compound; symmetry; method; result
C₆H₁₂As₂O₈; P-1, No. 2; HSE06+D3; "volume of the unit cell 312.1 Å³; number of formula units Z 1; volume per atom 11.15 Å³"
NbTaNaKS₆; P1, No. 1; LDA; "volume of the unit cell 211.3 Å³; number of atoms in the cell 10; volume per atom 21.13 Å³"
intermetallic AuAg; P4/mmm, No. 123; EAM (force field); volume of the unit cell (2 atoms) 33.50 Å³
rubidium magnesium cadmium fluoride Rb₂MgCdF₆; P4/mmm, No. 123; r2SCAN; volume of the unit cell (10 atoms) 154.0 Å³
LaSc2O4; Cmcm; r2SCAN; "volume of the unit cell 355.9 Å³; number of formula units Z 4; volume per atom 12.71 Å³"
intermetallic Pd₆In₃Mg₂Ga; Cmmm, No. 65; HSE12s; volume of the unit cell (24 atoms) 393.5 Å³
zirconium germanide ZrGe₇; Cmcm, No. 63; r2SCAN; volume of the unit cell (Z = 4) 679.0 Å³
GaAsO₃; C2/c, No. 15; r²SCAN+rVV10; volume of the unit cell (40 atoms) 499.2 Å³
AlBeMgAgTe₄; I-4, No. 82; r²SCAN+rVV10; "volume of the unit cell (Z = 2) 459.8 Å³; volume per atom 28.74 Å³"
ThSbTe; P4/nmm, No. 129; r²SCAN+D4; "volume of the unit cell (6 atoms) 179.4 Å³; volume per atom 29.90 Å³"
rock-salt BaTe; Fm-3m; PBEsol; "volume of the unit cell (Z = 4) 337.1 Å³; volume per atom 42.13 Å³"
intermetallic Sr₅CaCd₄; P4/mmm, No. 123; r2SCAN; "volume of the unit cell 361.7 Å³; number of formula units Z 1"